cubic HfFe4Ga (F-43m)
functional: r2SCAN
electrons per atom (filled shells, Ga 4p): 2.6
band centre from the Fermi level (filled shells, Ga 4p): -3.57 eV

tetragonal SrMg2Ir2B (P4/mmm)
functional: r2SCAN
electrons per atom (filled shells, Ir 5d): 8.3
band centre from the Fermi level (filled shells, Ir 5d): -3.12 eV
electrons per atom (filled shells, B 2p): 2.7
band centre from the Fermi level (filled shells, B 2p): -4.21 eV